Calculated properties

1. Sr23CePoTe7O48 [#2]: r²SCAN Debye average elastic wave velocity (vm) 3.43 km/s, maximum sound velocity over all directions 6.13 km/s, minimum sound velocity over all directions 2.59 km/s, longitudinal acoustic impedance of the polycrystalline aggregate 31.8 MRayl, minimum lattice thermal conductivity at 300 K (Cahill model) 0.95 W m⁻¹ K⁻¹
2. marcasite LiO2 [Pnnm]: r²SCAN Debye average elastic wave velocity (vm) 4.31 km/s, maximum sound velocity over all directions 8.02 km/s, minimum sound velocity over all directions 2.99 km/s, longitudinal acoustic impedance of the polycrystalline aggregate 15.9 MRayl, minimum lattice thermal conductivity at 300 K (Cahill model) 1.48 W m⁻¹ K⁻¹